First-principles data

At the r2SCAN level, LiCu intermetallic (R-3m) (spin-orbit: if heavy) shows an Allen-Dynes logarithmic average frequency ωln (r2SCAN, any SOC correction included) of 13.6 meV, a defect-free London length λL calculated with r2SCAN, including the spin-orbit correction if any of 36 nm, a coherence length ξ of the defect-free superconductor from r2SCAN, with any correction for spin-orbit interaction of 2634 nm and a λ × mean-squared phonon energy from r2SCAN (SOC correction included, if any) of 177 meV².